* TiCo$_6$As$_4$ [P$\bar{6}$m2, no. 187]: r2SCAN with spin–orbit coupling orbital moment per Ti atom (M ∥ c) -0.015 μB
* HfZrCoRh [F$\bar{4}$3m, no. 216]: r2SCAN with spin–orbit coupling orbital moment per Hf atom (M ∥ a) 0.002 μB, orbital moment per Zr atom (M ∥ a) -0.013 μB, orbital moment per Co atom (M ∥ a) 0.061 μB, orbital moment per Rh atom (M ∥ a) 0.023 μB
* Co4Ni [I4/m]: r2SCAN with spin–orbit coupling orbital moment per Co atom (M ∥ c) 0.071 μB, orbital moment per Ni atom (M ∥ c) 0.038 μB, orbital moment per Co atom (M ∥ a) 0.073 μB
* Ti$_2$TaPt$_9$ [P4/mmm, no. 123]: r2SCAN with spin–orbit coupling orbital moment per Ti atom (M ∥ c) 0.006 μB, orbital moment per Ta atom (M ∥ c) -0.013 μB, orbital moment per Ti atom (M ∥ a) 0.011 μB
* Cr2RhIr [Cmmm]: r2SCAN with spin–orbit coupling orbital moment per Cr atom (M ∥ c) 0.023 μB, orbital moment per Cr atom (M ∥ a) 0.022 μB
* AgFe(SeO$_4$)$_2$ [C2/m, no. 12]: r2SCAN with spin–orbit coupling orbital moment of Ag with magnetisation in the [−0.75 −0.11 1] direction 0.005 μB
* ZrNi$_9$In$_2$ [R$\bar{3}$m, no. 166]: r2SCAN with spin–orbit coupling orbital moment per Zr atom (M ∥ c) -0.003 μB, orbital moment per Zr atom (M ∥ a) -0.003 μB
* SrCoRhAs$_2$ [I$\bar{4}$m2, no. 119]: r2SCAN with spin–orbit coupling orbital moment per Co atom (M ∥ c) 0.047 μB, orbital magnetic moment of cobalt with spins along [110] 0.061 μB
* Ni2RuIr2 [Immm]: r2SCAN with spin–orbit coupling Ru orbital moment for magnetization along the b axis -0.002 μB
* Mn$_2$CoZnN [P4/mmm, no. 123]: r2SCAN with spin–orbit coupling orbital moment per Zn atom (M ∥ a) -0.002 μB, orbital moment per N atom (M ∥ a) -0.002 μB
* TaCoPd$_2$ [Amm2, no. 38]: r2SCAN with spin–orbit coupling orbital moment per Co atom (M ∥ a) 0.070 μB
* NiPdPtZn [I-4m2]: r2SCAN with spin–orbit coupling orbital moment per Ni atom (M ∥ c) 0.067 μB, orbital moment per Pt atom (M ∥ a) 0.065 μB
* Co$_2$IrPd [R$\bar{3}$m, no. 166]: r2SCAN with spin–orbit coupling orbital moment per Co atom (M ∥ c) 0.114 μB, orbital moment per Pd atom (M ∥ c) 0.020 μB, orbital moment per Co atom (M ∥ a) 0.092 μB
* MnNi$_4$Pd [F$\bar{4}$3m, no. 216]: r2SCAN with spin–orbit coupling orbital moment per Mn atom (M ∥ a) 0.008 μB, orbital moment per Ni atom (M ∥ a) 0.051 μB, orbital moment per Pd atom (M ∥ a) 0.016 μB
* TiCu4Sn [F-43m]: r2SCAN with spin–orbit coupling orbital moment per Ti atom (M ∥ a) -0.019 μB
* Ti$_5$NbCo$_4$ [P4/mmm, no. 123]: r2SCAN with spin–orbit coupling orbital moment per Nb atom (M ∥ c) -0.004 μB, orbital moment per Nb atom (M ∥ a) 0.001 μB